Calculated properties

DFT (PBEsol) predicts that Ti6C3N2 (C2/m) has a unit-cell volume (22 atoms) of 231.9 Å³ and a volume per atom of 10.54 Å³.
r2SCAN+U predicts that Na2BiPuO6 (R3) has a cell volume (hexagonal axes) of 428.4 Å³ and a number of formula units Z of 3.
BLYP gives rock-salt YP a unit-cell volume (8 atoms) of 190.9 Å³ and a volume per atom of 23.86 Å³.
DFT (PBE) predicts that Tm4Tb2Ni2Ga (Immm) has a conventional cell volume of 859.0 Å³, a number of formula units Z of 4 and a volume per atom of 23.86 Å³.
r2SCAN+D4 predicts that Ga3B4P7 (I-4m2) has a cell volume (Z = 2) of 416.7 Å³.
rev-vdW-DF2 gives ordered Sn0.5Ge0.5O (Cmc2_1) a cell volume of 264.1 Å³ and a number of atoms in the cell of 16.
PET-MAD-S 1.6 (machine-learned potential) predicts that Zr2V2C3N (R-3m) has a unit-cell volume (hexagonal axes) of 259.1 Å³ and a number of atoms in the cell of 24.
r2SCAN+rVV10 gives LaWO5 (P-1) a volume of the conventional unit cell (28 atoms) of 360.4 Å³ and a volume per atom of 12.87 Å³.
SevenNet-0 (machine-learned potential) predicts that NiGe2 (Fm-3m) has a unit cell volume (Z = 4) of 190.0 Å³.
r2SCAN+rVV10 gives PbBi3Te2 (P-3m1) a unit cell volume of 201.1 Å³ and a number of formula units Z of 1.
PBE+U predicts that Ag2Ti8CrO19 (C2/m) has a unit-cell volume of 724.8 Å³, a number of formula units Z of 2 and a volume per atom of 12.08 Å³.
r2SCAN meta-GGA gives In2HfO5 (P-1) a cell volume (32 atoms) of 396.5 Å³.
r2SCAN+rVV10 predicts that Sc2Ni2Ge (Immm) has a cell volume V of 154.9 Å³ and a number of atoms in the cell of 10.
r2SCAN+rVV10 gives CsAgCl2 (P4/nmm) a conventional cell volume (8 atoms) of 243.8 Å³.
vdW-DF3-opt1 predicts that Sc2RuNi (P4/mmm) has a conventional cell volume of 62.22 Å³ and a number of formula units Z of 1.
SevenNet-l3i5 (machine-learned potential) gives BAl2N3 (P6_3mc) a unit cell volume (Z = 2) of 109.8 Å³ and a volume per atom of 9.148 Å³.
PW91 predicts that SiTe2 (I-42d) has a cell volume (Z = 4) of 423.2 Å³ and a volume per atom of 35.27 Å³.
r2SCAN+D4 predicts that Te3S2O15 (C2/c) has a volume of the unit cell of 952.8 Å³, a number of formula units Z of 4 and a volume per atom of 11.91 Å³.
DFT (PBEsol) predicts that Cs2SnPbI6 (P4/mmm) has a unit-cell volume of 479.1 Å³ and a number of atoms in the cell of 10.
r2SCAN meta-GGA gives BaVSe4 (Pc) a cell volume V (Z = 12) of 1886 Å³.
r2SCAN+rVV10 predicts that C16H20Mo6N6O22Zn (P-1) has a cell volume V (71 atoms) of 729.2 Å³.
SevenNet-0 (machine-learned potential) gives PbZn5Te6 (P3m1) a volume of the conventional unit cell (12 atoms) of 382.5 Å³.
r2SCAN meta-GGA gives NaMg2AlSe4 (I-42m) a unit-cell volume of 422.3 Å³ and a number of formula units Z of 2.
OFR2 gives Sn2P2Se6 (P21/c) a unit-cell volume of 506.2 Å³ and a number of formula units Z of 2.
r2SCAN meta-GGA gives VCr3Rh12 (P4/mmm) a unit-cell volume of 217.0 Å³, a number of atoms in the cell of 16 and a volume per atom of 13.56 Å³.
PET-OMat-S (machine-learned potential) predicts that Ru3Ni (P4/mmm) has a unit cell volume of 52.48 Å³ and a number of atoms in the cell of 4.
DFT (PBEsol) predicts that ZrNb3C4 (Pm-3m) has a volume of the conventional unit cell of 91.05 Å³ and a number of formula units Z of 1.
r2SCAN meta-GGA gives MnSi (P2_1/c) a unit cell volume (8 atoms) of 93.76 Å³.
r2SCAN meta-GGA gives ScAl3F12 (R-3c) a volume of the conventional unit cell (hexagonal axes, Z = 6) of 1129 Å³ and a volume per atom of 11.76 Å³.
PET-OMat-S (machine-learned potential) predicts that Cu3Sn2Sb (P4/mmm) has a volume of the unit cell (Z = 1) of 114.2 Å³.
PBE+U gives SrCrSi3O9 (Cc) a volume of the unit cell of 729.1 Å³ and a number of formula units Z of 4.
DFT (PBE) gives NaGa2 (P4/nmm) a unit cell volume of 132.7 Å³, a number of atoms in the cell of 6 and a volume per atom of 22.11 Å³.